r2SCAN+U predicts that Lu2CuFeO5 [P-6m2] has an energetic preference for ferromagnetism over the lowest-lying alternative ordering of -178 meV per magnetic atom.